[HSE06] BiGeTe3(10-12) surface (space group P-31m, no. 162), Te-terminated, with Te, BiGe, Te and Te beneath, from the bulk band edges: surface ionization energy = 5.13 eV
[r2SCAN] BiZrO4 (space group P-1), (010) surface, ending in half a plane of O over half a plane of O and Bi, from the bulk band edges: surface ionization energy = 5.78 eV
[HSE06] BaMg2OsH8(102) surface (space group P42/mmc, no. 131), terminated by a half layer of H, with Ba beneath, from the bulk band edges: surface ionization energy = 5.07 eV
[r2SCAN] K2CuAs(100) surface (space group Cmcm, no. 63): surface ionization energy = 1.59 eV
[r2SCAN+rVV10] BeCdO2 (space group I-42d), (110) surface, 9.8 Å film: surface ionization energy = 6.08 eV
[HSE06] Na2Se2 (sodium diselenide) (space group P63/mmc, no. 194), (0001) surface, terminated by a half layer of Na, with Se beneath, from the bulk band edges: surface ionization energy = 3.89 eV
[OFR2] CdO (cadmium oxide) (space group P63/mmc, no. 194), (11-20) surface, 9.6 Å film: surface ionization energy = 5.16 eV
[r2SCAN+rVV10] MgZn2Se3(100) surface (space group Cmc21, no. 36): surface ionization energy = 6.41 eV
[r2SCAN] Ti3Pt2NiSi3(010) surface (space group Imm2, no. 44), 12.2 Å film: surface ionization energy = 4.44 eV
[HSE06+D3] ordered HfS0.5Se1.5 (space group P2/m, no. 10), atomically thin sheet, 2 layers: surface ionization energy = 6.21 eV
[PBEsol] ordered In0.75Ga0.25Te, atomically thin sheet, -1.5% uniaxial strain along a shortest lattice vector (remark: doubtful): ionization potential = 5.41 eV
[r2SCAN] Cu2FeSnSe4 (space group I-42m), (101) surface, ending in half a plane of Sn over Se, from the bulk band edges: surface ionization energy = 5.36 eV
[r2SCAN+rVV10] CaY2Te2Se2(001) surface (space group P2/m, no. 10), terminated by a half layer of Ca, with Te beneath, from the bulk band edges: surface ionization energy = 3.58 eV
[r2SCAN+rVV10] Li2SnSe3(11-1) surface (space group Cc, no. 9), terminated by a half layer of Se, with 2 Li beneath, from the bulk band edges: surface ionization energy = 5.75 eV
[HSE06] Ti2VO4(010) surface (space group Fdd2, no. 43), terminated by 2 O, with Ti2V beneath, from the bulk band edges: surface ionization energy = 4.50 eV
[HSE06] wurtzite-derived Zn3MoN4(001) surface, terminated by 3 N, with Zn3Mo beneath, from the bulk band edges: surface ionization energy = 7.05 eV
[PBEsol] SrHgO2(11-20) surface (space group R-3m, no. 166), 11.5 Å film: surface ionization energy = 4.44 eV
[HSE06] SrZnAsF(102) surface (space group P4/nmm, no. 129), ZnF-terminated, with As beneath, from the bulk band edges: surface ionization energy = 3.91 eV
[HSE06] Ba4PtO6(10-11) surface (space group R-3c, no. 167), O-terminated, with 2 Ba beneath, from the bulk band edges: surface ionization energy = 3.14 eV
[r2SCAN] Mg3PdP2(100) surface (space group P-4m2, no. 115): surface ionization energy = 3.11 eV
[r2SCAN] Ag3P11(20-1) surface (space group Cm, no. 8), Ag-terminated, with P beneath, from the bulk band edges: surface ionization energy = 5.00 eV
[r2SCAN+rVV10] Al2(SO4)(OH)3Cl·6H2O (space group C2/c), (010) surface, ending in 2 H over 2 O, from the bulk band edges: surface ionization energy = 7.53 eV
[HSE06] wurtzite-stannite Cu2MgSiSe4(120) surface, CuSe-terminated, with MgSe and Se beneath, from the bulk band edges: surface ionization energy = 5.57 eV
[r2SCAN] Ba2Bi2O5(100) surface (space group P21/c, no. 14), terminated by a half layer of O, with Bi beneath, from the bulk band edges: surface ionization energy = 4.90 eV